V2CrC2 (vanadium chromium carbide) (No. 139); DFT (r2SCAN); total magnetization per formula unit: 0.00 μ_B
SrZnF6 (strontium zinc fluoride) (No. 2); DFT (r2SCAN); magnetic moment: 2.0 μB/formula unit
Co3Ge (cobalt germanide) (No. 194); vdW-DF-cx; magnetic moment: 3.13 μB per formula unit
Bi5Fe2O12 (bismuth iron oxide) (No. 12); r2SCAN+U; net magnetic moment: 0.00 μB per formula unit
Mn6O7F5 (No. 1); r2SCAN+U; total magnetic moment: 0.00 μB per formula unit
Th4AuAs3 (thorium gold arsenide) (No. 221); r2SCAN+rVV10; total magnetic moment: 0.00 μB per formula unit
Ti2SeS2 (No. 2); DFT (r2SCAN); total magnetic moment: 0.00 μB/formula unit
MnCoSi (manganese cobalt silicide) (No. 62); DFT (PBEsol); total spin moment per formula unit: 3.21 μB
AuTaN2 (gold tantalum nitride) (No. 166); DFT (r2SCAN); total magnetization per formula unit: 0.00 μ_B
intermetallic TiVCr (No. 74); DFT (r2SCAN); total magnetic moment: 0.00 μB per formula unit
ZrCl4 (zirconium chloride) (No. 29); r2SCAN+rVV10; net moment: 0.00 μB/formula unit
orthorhombic Mn2B (Fddd); DFT (r2SCAN); total magnetic moment: 0.00 μB/formula unit
PrFeSi2 (praseodymium iron silicide) (No. 63); DFT (r2SCAN) (remark: 4f moments left out); total magnetic moment: 0.00 μB/formula unit
WVS2Se2 (P3m1); SCAN (remark: another spin order may be lower); total magnetic moment: 0.93 μB per formula unit
Mn2AlIrO6 (manganese aluminum iridium oxide) (No. 146); r2SCAN+U; magnetic moment: 8.0 μB/formula unit
CsMn2P6O18 (No. 2); PBE+U (remark: other calculations of this phase find no net moment); net magnetic moment: 8.99 μB per formula unit
UFeAs2 (uranium iron arsenide) (No. 129); DFT (LDA); magnetic moment per formula unit: 0.00 μB
Cu2CdZrTe4 (copper cadmium zirconium telluride) (No. 111); HSEsol; magnetic moment: 0.00 μB per formula unit
AgCrTe2 (silver chromium telluride) (No. 8); N12 (remark: not the ground state); net moment: 0.00 μB/formula unit
Y6CrGe (yttrium chromium germanide) (No. 59); DFT (r2SCAN); total magnetization per formula unit: 5.6 μ_B
intermetallic Co3Cu3Sn2 (No. 38); WC (remark: another spin order may be lower); total spin moment per formula unit: 1.73 μB
Ag2ZnTiS4 (silver zinc titanium sulfide) (No. 82); r2SCAN+rVV10; total magnetic moment per formula unit: 0.00 μB
Co2RhO4 (cobalt rhodium oxide) (No. 8); DFT (r2SCAN) (remark: another spin order may be lower); net magnetic moment: 5.94 μB per formula unit
MnPb8O (manganese lead oxide) (No. 156); DFT (r2SCAN); net magnetic moment: 0.00 μB per formula unit